Calculated properties

In3TiCl2F4 (P4/mmm)
functional: r2SCAN+U
unit-cell volume (Z = 1): 213.7 Å³

Ti3AlC (Pm-3m)
functional: HSE03
unit cell volume (5 atoms): 71.44 Å³
volume per atom: 14.29 Å³

As3OSe3 (P6_3/m)
functional: DFT (PBEsol)
volume of the unit cell (Z = 2): 295.5 Å³

BrCl5Cu (P-1)
functional: r2SCAN+rVV10
volume of the unit cell: 198.7 Å³
number of formula units Z: 1
volume per atom: 28.38 Å³